hexagonal Dy3(SeO3)4F (P6_3mc, hexagonal) was studied in r2SCAN meta-GGA, where its Vzz(F) equals -3.33 ×10²¹ V/m² and its η of the EFG at F equals 0.00. Cu3Al5 (Pmm2) was studied in r2SCAN meta-GGA, where its theoretical band-gap energy equals 0.0 eV. V2BeSi3 (C2221) (spin-orbit: if heavy) was studied in r2SCAN meta-GGA, where its logarithmically averaged phonon energy ħω_log equals 30.1 meV and its λ⟨ω²⟩ (r2SCAN, with any SOC correction) equals 406 meV². Within r2SCAN meta-GGA, tetragonal ZrPd6Al (P4/mmm, tetragonal) is found to have a R at λ = 450 nm of 65 %, a R at λ = 550 nm of 61 %, a R at λ = 633 nm of 58 % and a R at λ = 650 nm of 59 %. W4Mo3 (I4/mmm) was studied in r2SCAN meta-GGA, where its compression modulus equals 299 GPa. Within r²SCAN with spin–orbit coupling, electrons in MgHgTe2 (P-4m2) is found to have a maximum power factor divided by relaxation time at room temperature with a Seebeck coefficient magnitude of at least 100 μV/K of 1.2 ×10¹⁰ W/(m K² s), a maximum power factor divided by relaxation time at 600 K with a Seebeck coefficient magnitude of at least 100 μV/K of 4.1 ×10¹⁰ W/(m K² s) and a maximum power factor divided by relaxation time at 900 K with a Seebeck coefficient magnitude of at least 100 μV/K of 21 ×10¹⁰ W/(m K² s). Within r2SCAN meta-GGA, rhombohedral Sr12RhAu6 (R-3, rhombohedral) is found to have a mean Bader charge on strontium atoms of 1.22 e, a mean Bader charge on rhodium atoms of -2.45 e and a mean Bader charge on gold atoms of -2.04 e. hexagonal niobium monoselenide (P6_3/mmc, hexagonal) was studied in PET-MAD-S 1.6 (machine-learned potential), where its lowest Γ-point phonon frequency excluding acoustic modes (imaginary reported as negative) equals 128.9 cm^-1. Within r²SCAN with spin–orbit coupling, monoclinic CaAg2AlF8 (P2/m, monoclinic) is found to have a spin-only magnetisation of 0.07 T. Within r2SCAN meta-GGA, orthorhombic ScCuSi2 (Cmcm, orthorhombic) is found to have a C44 of 63.3 GPa, a C55 of 49.9 GPa and a C66 of 72.1 GPa. orthorhombic BiIn2MoO8 (Cmmm, orthorhombic) was studied in r2SCAN meta-GGA, where its E_form equals -1.7 eV per atom. Within r²SCAN+rVV10, Sn-119 Moessbauer spectrometry of rhombohedral Bi2Sn3Te6 (R3m, rhombohedral) is found to have a mean isomer shift δ with respect to CaSnO3 or SnO2 of 3.14 mm/s.